Computed values

At the PBE level, sphalerite-type cadmium(II) telluride shows a total spin moment of 0.00 μB per formula unit.